Simulation summary

- Ag2GeSe2S [Cmc21, #36], nickel in an interstitial position (Ni_i): r2SCAN+rVV10, against HSE06's band edges donor level below the CBM 0.70 eV, energy separation between the deepest defect level and the nearest band edge 0.36 eV
- BiNb3(PO4)6 [R3]: DFT-r2SCAN number of electrons in occupied 6s states per Bi atom 1.9, band center ε_6s − E_VBM of occupied Bi states -6.96 eV, number of electrons in occupied 6p states per Bi atom 1.1, band center ε_6p − E_VBM of occupied Bi states -5.01 eV, number of electrons in occupied 4d states per Nb atom 2.5, band center ε_4d − E_VBM of occupied Nb states -5.11 eV
- CsInSn2F8 [P-1, #2]: r2SCAN with spin–orbit coupling spin-orbit-induced spin splitting in the valence band 0.00 meV, spin-splitting parameter α of the valence band 0.00 eV Å, energy separation of the spin-split conduction bands 0.00 meV, spin-splitting coefficient αCB 0.00 eV Å
- PdAg2Au [I4/mmm, #139]: DFT-r2SCAN interband imaginary permittivity ε″ at 0.5 eV 24, interband imaginary permittivity ε″ at 0.75 eV 7.5, interband imaginary permittivity ε″ at 1 eV 5.3, interband imaginary permittivity ε″ at 1.25 eV 12, interband imaginary permittivity ε″ at 1.5 eV 13, interband imaginary permittivity ε″ at 2 eV 11